r2SCAN predicts that Ba4ZnCd (space group Cmmm) has a cell volume (12 atoms) of 549.2 Å³ and a volume per atom of 45.77 Å³. PBE predicts that ReOsB6 (space group Imm2) has a cell volume (16 atoms) of 134.9 Å³. PBEsol predicts that Al2GaPN2 (space group C2) has a cell volume (Z = 2) of 136.1 Å³ and a volume per atom of 11.34 Å³. PBEsol predicts that Al2TaSbO8 (space group P2) has a cell volume of 120.5 Å³ and a number of formula units Z of 1. LAK gives Sn2CGe (space group P3m1) a cell volume (Z = 2) of 185.1 Å³ and a volume per atom of 23.14 Å³. GAM predicts that Ba8Sb3As (space group Amm2) has a cell volume of 1091 Å³, a number of formula units Z of 2 and a volume per atom of 45.45 Å³. r2SCAN predicts that Rh4As4SeS3 (space group Cm) has a cell volume (24 atoms) of 412.8 Å³. PET-OMat-S (machine-learned potential) gives LiCuInGaTe4 (space group I-4) a cell volume (Z = 2) of 492.0 Å³ and a volume per atom of 30.75 Å³. r2SCAN+U predicts that Cs2NbV3F12 (space group R-3m) has a cell volume (hexagonal axes) of 909.9 Å³ and a number of formula units Z of 3. r2SCAN predicts that Cs3CuOTe (space group P21/m) has a cell volume of 468.7 Å³, a number of formula units Z of 2 and a volume per atom of 39.06 Å³. r2SCAN predicts that Ce2ZnBi4 (space group P-4m2) has a cell volume of 211.0 Å³ and a number of atoms in the cell of 7. LAK predicts that B2 VRu (space group Pm-3m) has a cell volume (2 atoms) of 27.69 Å³ and a volume per atom of 13.84 Å³. PET-OMat-S (machine-learned potential) predicts that TaTiN2 (space group P4/mmm) has a cell volume of 41.03 Å³ and a number of atoms in the cell of 4. r2SCAN+rVV10 predicts that SrGe2As2 (space group R-3m) has a cell volume (hexagonal axes, 15 atoms) of 355.3 Å³. r2SCAN predicts that Na3Au2Sn (space group Fmm2) has a cell volume (Z = 4) of 559.0 Å³. HISS predicts that LiAgO (space group F-43m) has a cell volume (Z = 4) of 151.0 Å³.